formula & space group & functional & remark & result \\
\hline
La11Y5O24 & C2, monoclinic & DFT-r2SCAN & - & unit-cell volume 1383 Å³; number of atoms in the cell 80; volume per atom 17.29 Å³ \\
RhCu5 & R32, rhombohedral & DFT-HSE06 & - & unit cell volume (hexagonal axes, 18 atoms) 222.2 Å³ \\
Ga5AlAs6 & Cm, monoclinic & SevenNet-0 (machine-learned potential) & - & unit cell volume (24 atoms) 569.8 Å³ \\
Hf2Zr2SO5 & P1, triclinic & DFT-r2SCAN & - & cell volume 140.4 Å³; number of formula units Z 1 \\
K3Lu3Se2S4 & C2/m, monoclinic & CAM-B3LYP & - & unit cell volume (Z = 2) 639.1 Å³; volume per atom 26.63 Å³ \\
rock-salt NbC & Fm-3m & MS2 & - & unit-cell volume (8 atoms) 88.80 Å³ \\
LiScAuSn & F-43m, cubic & DFT-r2SCAN & - & volume of the conventional unit cell 295.8 Å³; number of atoms in the cell 16 \\
B20 PtAl & P213 & MS2 & - & unit cell volume (8 atoms) 115.0 Å³ \\
indium(II) telluride & P-6m2, hexagonal & DFT (LDA) & - & unit cell volume 266.6 Å³; number of atoms in the cell 8; volume per atom 33.33 Å³ \\
LiNbN2 & P3, trigonal & DFT-r2SCAN & - & cell volume V (16 atoms) 181.0 Å³; volume per atom 11.31 Å³ \\
Rh2ZnB & Cmcm & DFT-r2SCAN & - & unit-cell volume 189.1 Å³; number of formula units Z 4 \\
BaSrFe2S6 & Fm-3m, cubic & HSE12s & doubtful & unit cell volume 863.5 Å³; number of formula units Z 4 \\
LaRu2 & P6/mmm, hexagonal & DFT-PBE & - & unit cell volume (3 atoms) 69.24 Å³ \\
PdTeO3 & P2_1/m, monoclinic & DFT (LDA) & - & conventional cell volume 140.8 Å³; number of formula units Z 2; volume per atom 14.08 Å³ \\
LiAgRuBr6 & P-31c, trigonal & r2SCAN+rVV10 & - & unit cell volume 448.0 Å³; number of atoms in the cell 18; volume per atom 24.89 Å³ \\
RbLiSr2I6 & R3, rhombohedral & r2SCAN+rVV10 & - & conventional cell volume (hexagonal axes, 30 atoms) 1312 Å³ \\
HgTe & P6422 & MACE-MPA-0 (machine-learned potential) & - & volume of the unit cell (6 atoms) 193.4 Å³ \\
La3Bi2Te & Immm, orthorhombic & SG4 & - & cell volume (Z = 2) 410.1 Å³ \\
La4AsTe3 & Cmmm & DFT-r2SCAN & - & unit-cell volume 530.0 Å³; number of formula units Z 2 \\
MnCo5Ga6 & Immm, orthorhombic & MACE-MPA-0 (machine-learned potential) & - & unit cell volume (24 atoms) 293.7 Å³; volume per atom 12.24 Å³ \\
ScNb2Ga2 & P4/nmm, tetragonal & DFT-PBE & - & volume of the conventional unit cell (10 atoms) 183.8 Å³ \\
Fe7Co & Fm-3m, cubic & EAM (force field) & - & unit cell volume 374.7 Å³; number of formula units Z 4 \\
Ca2MgPd2 & Immm, orthorhombic & DFT-r2SCAN & - & unit cell volume 226.5 Å³; number of atoms in the cell 10; volume per atom 22.65 Å³ \\
Ca2MgGa3 & R-3m, rhombohedral & BLYP & - & volume of the unit cell (hexagonal axes) 421.4 Å³; number of atoms in the cell 18; volume per atom 23.41 Å³ \\
MgTe & F-43m & DFT (LDA) & - & conventional cell volume (8 atoms) 264.6 Å³; volume per atom 33.07 Å³ \\
rhombohedral tungsten(IV) sulfide & - & r2SCAN+D3(BJ) & - & unit cell volume (hexagonal axes, Z = 3) 161.6 Å³ \\
Nb2PtAl3 & R-3m, rhombohedral & HSEsol+SOC & - & conventional cell volume (hexagonal axes) 274.7 Å³; number of atoms in the cell 18 \\
Ir2CoGa & P4/mmm, tetragonal & DFT-PBEsol & not the ground state & cell volume (Z = 1) 51.91 Å³; volume per atom 12.98 Å³ \\
La4O4SSe & P2/m, monoclinic & DFT-PBE & - & volume of the conventional unit cell 206.3 Å³; number of atoms in the cell 10 \\
FePd & P63/mmc & MEAM (force field) & - & unit-cell volume 54.57 Å³; number of atoms in the cell 4 \\
lanthanum stannate pyrochlore & - & PET-OMat-S+D3(BJ) (machine-learned potential) & - & unit cell volume (Z = 8) 1244 Å³ \\
CeHI2 & P6_3/mmc, hexagonal & r2SCAN+D3(BJ) & - & unit cell volume 231.5 Å³; number of formula units Z 2; volume per atom 28.94 Å³ \\